When La2RhIr3Si4 (P-4m2) is calculated with r2SCAN, the imaginary part of the interband dielectric function at 0.5 eV is 24, the imaginary part of the interband dielectric function at 0.75 eV is 28, the imaginary part of the interband dielectric function at 1 eV is 26, the imaginary part of the interband dielectric function at 1.25 eV is 18, the imaginary part of the interband dielectric function at 1.5 eV is 15 and the imaginary part of the interband dielectric function at 2 eV is 15. We ran r2SCAN on Ca4Cu2Ag5 (P2/m) and found that its imaginary part of the interband dielectric function at 0.5 eV is 100, its imaginary part of the interband dielectric function at 0.75 eV is 36, its imaginary part of the interband dielectric function at 1 eV is 20, its imaginary part of the interband dielectric function at 1.25 eV is 19, its imaginary part of the interband dielectric function at 1.5 eV is 19 and its imaginary part of the interband dielectric function at 2 eV is 9.7.